First-principles data

Calculations on Ag2Br8RbTe in No. 2 with HSE06 hybrid DFT yield a calculated direct band gap of 0.52 eV and a calculated E_g (with SOC) of 0.32 eV.

With evGW0@PBEsol, we obtain for Ba2O6SeSr in No. 225 a calculated lowest direct band-gap energy E_dir of 5.118 eV.

Calculations on CsI6MnSr in No. 1 with r²SCAN+U+rVV10 yield a distance to the convex hull of 55 meV atom⁻¹, a density ρ of 4.34 g cm⁻³ and a heat of formation with spin-orbit effects included of -1.285 eV atom⁻¹.

Calculations on LaY(AsO4)2 in I-4 (at 600 K) with r2SCAN meta-GGA yield an upper cut-off frequency enclosing 50% of the integrated spectral thermal conductivity κ(ω) for 100 nm grains of 85 cm-1 and an upper cut-off frequency enclosing 90% of the integrated spectral thermal conductivity κ(ω) for 100 nm grains of 253 cm-1.

Calculations on the Mo0.75W0.25Se2/PtSSe vdW heterojunction with r²SCAN+rVV10 with HSE06 band edges (remark: this method failed a lab check: barrier for holes) yield a VBO (PtSSe − Mo0.75W0.25Se2) of -0.451 eV.

With r2SCAN meta-GGA, we obtain for AlBaZn2 in No. 160 a calculated electronic band gap of 0.00 eV.

Calculations on Au6Mg5Sn in No. 65 with r2SCAN meta-GGA yield a nearest-neighbour Mg–Au distance of 2.77 Å and a nearest-neighbour Au–Sn distance of 2.93 Å.

With r²SCAN+rVV10, we obtain for K2Cd2SeS2 in C2/m a distance to the convex hull of 53 meV atom⁻¹, a cohesive energy (E_coh) of 2.94 eV atom⁻¹ and a density ρ of 3.73 g cm⁻³.

With r²SCAN with spin–orbit coupling, we obtain for Co3Fe in No. 51 a spin contribution to the magnetization of 2.24 T.

Calculations on LiPrSn in No. 186 with r2SCAN meta-GGA yield a bare Drude plasma energy of 1.63 eV, a minimum unscreened plasma energy over polarizations of 1.44 eV, a ħω of the lowest plasmon of 12.35 eV, an opaque-surface solar absorptance α_sol of 54 %, a luminous transmittance T_lum for a 10 nm thin film of 33 % and a spectral width of the indefinite-permittivity range of 0.00 eV.

Calculations on a Ca(110)/ScAl3N4(010) [wurtzite (11-20)] stack with r²SCAN+rVV10 with HSE06 band edges (remark: this method failed a lab check: a barrier's change between two metals on one substrate) yield a barrier height Φ_Bn of 2.03 eV and a barrier height Φ_Bp of 3.01 eV.

Calculations on C9H9ClCuN5(011) in No. 2 (top layer H, then H and CH, from the bulk band edges) with r²SCAN+rVV10 yield a surface electron affinity (EA) of 3.10 eV.

With DFT (PBEsol), we obtain for FeIr2 in No. 164 (magnetic moments in a 120° spiral) (remark: doubtful) a total energy with respect to the ferromagnetically initialised state of -21.69 meV per Fe atom.

Calculations on antimony selenide in No. 43 with r²SCAN with spin–orbit coupling (remark: The undoped crystal's own electrons and holes change the coefficient by 10 μV/K or more up to 10¹⁸ per cm³ at 300 K, up to 10¹⁹ at 600 K and up to 10²⁰ at 900 K, and the second set's often at heavier doping and lower temperature too. Those values, of which some even have their sign reversed, hang on the gap, and on giving electrons and holes the same relaxation time. r2SCAN usually makes a gap too narrow. HSE06 gives these bands a gap of 0.39 eV) yield a Seebeck coefficient S_a of the undoped material at 300 K of -55 uV/K, a Seebeck coefficient S_a of the undoped material at 600 K of -68 uV/K, a Seebeck coefficient S_a of the undoped material at 900 K of -99 uV/K, a Seebeck coefficient S_b of the undoped material at 300 K of -25 uV/K, a Seebeck coefficient S_b of the undoped material at 600 K of -17 uV/K and a Seebeck coefficient S_b of the undoped material at 900 K of -25 uV/K.

With r²SCAN with HSE06 band edges, we obtain for H(i) in CuHg2InS4 in No. 31 (Δμ at the growth limit of lowest defect ΔH_f) a defect formation energy at mid-gap of 0.84 eV.

Calculations on GaRhRuV in No. 99 with r2SCAN meta-GGA yield a Fermi-level DOS projected onto V 3d orbitals (per eV per V atom) of 1.37, a Fermi-level DOS projected onto Ru 4d orbitals (per eV per Ru atom) of 0.46, a Fermi-level DOS projected onto Rh 4d orbitals (per eV per Rh atom) of 0.51, a Fermi-level DOS projected onto Ga 4s orbitals (per eV per Ga atom) of 0.017 and a Fermi-level DOS projected onto Ga 4p orbitals (per eV per Ga atom) of 0.080.

Calculations on Mg2O6SrTe in No. 12 with HSE06 hybrid DFT yield a calculated electronic band gap of 4.97 eV.

Calculations on FeVO4·H2O in No. 2 with r²SCAN+U yield an average electron effective mass of 17.00 m₀.

Calculations on interstitial Ca in CaMgSi in Pnma with HSE06 hybrid DFT (remark: further charges may be stable) yield an ε(2+/+) − E_v of 0.24 eV, an E_c − ε(2+/+) of 0.05 eV, an ε(+/0) − E_v of 0.28 eV and a donor ionization energy (+/0) of 0.01 eV.

Calculations on Cr9In7S24 in No. 8 with r2SCAN meta-GGA yield a splitting between the top valence band and the next same-spin band of 0.11 eV.

With PET-OMat-S (machine-learned potential), we obtain for FeMoV6 in No. 123 (+2.4% biaxial strain parallel to (001)) a volume of 13.6 Å³/atom.

Calculations on a film of Cu(111) on Te4O9(0001) with r²SCAN+rVV10 yield a shortest distance across the interface of 2.07 Å and a dipole-induced potential shift at the interface of 0.606 eV.

With r2SCAN meta-GGA, we obtain for Na3Sc2Se6U in No. 12 a mean Bader atomic volume of sodium of 9.6 Å³, a mean Bader atomic volume of scandium of 11.1 Å³, a mean Bader atomic volume of uranium of 21.8 Å³ and a mean Bader atomic volume of selenium of 36.8 Å³.

Calculations on LiSr2Nb3O10 in C2 with r2SCAN meta-GGA yield an average electron effective mass of 0.49 m₀.

Calculations on Cu2F6NiTl2 in No. 12 with r²SCAN+U yield a splitting between the top valence band and the next same-spin band of 0.00 eV.

Calculations on PdPt4S8 in No. 166 (temp. 300 K) with r2SCAN meta-GGA (remark: metallic, and in good metals electrons carry most of the heat; the lattice part leaves out scattering by electrons, so may be too high) yield a κ_lat (a axis) of 3.3 W m⁻¹ K⁻¹, a lattice thermal conductivity κ_l in the b direction of 3.3 W m⁻¹ K⁻¹ and a κ_L along c of 0.70 W m⁻¹ K⁻¹.

With r²SCAN+rVV10, we obtain for a film of PdCu3(111) on Ca5P3O12F(0001) (remark: this method failed a lab check: work of separation) an ideal work of separation (W_sep) of 0.570 J m-2.

Calculations on La2SiZn3 in No. 69 with r2SCAN meta-GGA (remark: metallic, and in good metals electrons carry most of the heat) yield a B/G ratio of 1.73, a longitudinal elastic wave velocity (v_l) of 4.44 km/s, a transverse speed of sound of 2.54 km/s, a mean sound velocity v_m of 2.82 km/s, a Debye temperature of 296 K and a κ_ph,min of 0.66 W m⁻¹ K⁻¹.

With r2SCAN meta-GGA, we obtain for AgCuO4Pt in No. 12 (temp. 600 K) a κ_lat (a axis) of 2.2 W m⁻¹ K⁻¹, a lattice thermal conductivity κ_l in the b direction of 4.4 W m⁻¹ K⁻¹ and a κ_L along c of 2.0 W m⁻¹ K⁻¹.

Calculations on hcp ruthenium (uniaxially strained by -1.5% along [0001]) with HSE06 hybrid DFT yield a lowest ω_opt(Γ) (< 0 if imaginary) of 221.5 cm-1.

With r2SCAN meta-GGA, we obtain for As4Hg9O16 in No. 161 a m* of holes parallel to the (001) plane of 11 m₀ and a c-axis hole effective mass of 7.7 m₀.

Calculations on Cl6K2Np in No. 12 with r²SCAN+rVV10 yield a hole effective mass along the b axis of 13 m₀, a valence-band hole effective mass at an angle of 8° to the reciprocal axis a* of 19 m₀ and a m_h* (8° from c) of 26 m₀.